First-principles data

r2SCAN run on KBa2AlO4 (Pnma, No. 62) finished: unit cell volume = 554.6 Å³, number of atoms in the cell = 32
r2SCAN run on CsRbPb2Br6 (Pmn21, No. 31) finished: unit cell volume (20 atoms) = 745.0 Å³, volume per atom = 37.25 Å³
MACE-MPA-0 (machine-learned potential) run on Co4Ni2Pd3 (Immm, No. 71) finished: unit cell volume (18 atoms) = 228.2 Å³
HSE06 run on PuAu5 (P6/mmm, No. 191) (remark: doubtful: the cell may not be fully relaxed) finished: unit cell volume = 125.4 Å³, number of formula units Z = 1, volume per atom = 20.91 Å³
HSEsol run on SrCa2CdO4 (Cmmm, No. 65) finished: unit cell volume = 223.0 Å³, number of formula units Z = 2, volume per atom = 13.94 Å³
PET-OMat-S (machine-learned potential) run on tetragonal BaO2 (I4/mmm) finished: unit cell volume (6 atoms) = 103.7 Å³
PET-OMat-S (machine-learned potential) run on Co8Pt3 (C2/m, No. 12) finished: unit cell volume = 270.0 Å³, number of formula units Z = 2
PBEsol run on Ag2P2S7 (C2/m, No. 12) finished: unit cell volume = 480.3 Å³, number of atoms in the cell = 22, volume per atom = 21.83 Å³
rMS-RPBEl run on Ta (Im-3m, No. 229) finished: unit cell volume (2 atoms) = 35.60 Å³
PBEsol run on rock-salt ScP finished: unit cell volume = 145.0 Å³, number of atoms in the cell = 8
r2SCAN+rVV10 run on RbBeP (P63/mmc) finished: unit cell volume (6 atoms) = 133.1 Å³
PBEsol run on NiHg8 (I4/mmm, No. 139) finished: unit cell volume (18 atoms) = 376.5 Å³, volume per atom = 20.91 Å³
r2SCAN run on La16Al13 (P-62m) finished: unit cell volume (29 atoms) = 820.4 Å³
PBEsol run on ZnAl2O4 spinel (Fd-3m) finished: unit cell volume (Z = 8) = 531.0 Å³
PBEsol run on Ca4As2BrI (R-3m, No. 166) finished: unit cell volume (hexagonal axes) = 685.4 Å³, number of formula units Z = 3
r2SCAN run on Rh2UO6 (P42/mnm, No. 136) finished: unit cell volume = 212.6 Å³, number of formula units Z = 2, volume per atom = 11.81 Å³
r2SCAN run on HfNbSi2N5 (R3m, No. 160) finished: unit cell volume (hexagonal axes) = 296.2 Å³, number of atoms in the cell = 27, volume per atom = 10.97 Å³
r2SCAN+rVV10 run on SrN2 (I4/mmm, No. 139) finished: unit cell volume = 91.14 Å³, number of atoms in the cell = 6
GFN1-xTB (tight binding) run on NbPtS4 (P2/m) finished: unit cell volume = 97.78 Å³, number of formula units Z = 1
HSE06 run on Li2TiTeO6 (Fm-3m) finished: unit cell volume = 438.3 Å³, number of atoms in the cell = 40, volume per atom = 10.96 Å³
PBEsol run on SrRuFeB2 (I-4m2, No. 119) finished: unit cell volume = 151.9 Å³, number of formula units Z = 2
PET-OMat (a learned potential that was trained on PBE), at its own relaxed structure and not DFT's run on Pd2MnSn (Fm-3m) finished: unit cell volume (16 atoms) = 265.0 Å³
PBE run on ZrTi3O8 (C222, No. 21) finished: unit cell volume = 298.1 Å³, number of formula units Z = 2
PET-OMAD-S (machine-learned potential) run on Mg2Si (Fm-3m, No. 225) finished: unit cell volume (Z = 4) = 252.7 Å³, volume per atom = 21.06 Å³
PBEsol run on La2PdIrAl4 (Amm2, No. 38) finished: unit cell volume = 326.8 Å³, number of formula units Z = 2
PBE run on CuAu-ordered InGaSb2 finished: unit cell volume = 134.0 Å³, number of atoms in the cell = 4
SG4 run on TiW (P4/nmm) finished: unit cell volume (Z = 2) = 63.95 Å³
r2SCAN run on Li4BiInO6 (C2, No. 5) finished: unit cell volume = 251.5 Å³, number of formula units Z = 2
r2SCAN+rVV10 run on LuAgSe2 (P-421m, No. 113) finished: unit cell volume (Z = 2) = 185.3 Å³
PBEsol run on HfMoSi (Pnma, No. 62) finished: unit cell volume = 194.7 Å³, number of formula units Z = 4, volume per atom = 16.22 Å³
PBEsol run on GaAl7N8 (Cm, No. 8) finished: unit cell volume = 338.4 Å³, number of atoms in the cell = 32, volume per atom = 10.57 Å³
PBE run on scheelite SrWO4 finished: unit cell volume (24 atoms) = 365.3 Å³, volume per atom = 15.22 Å³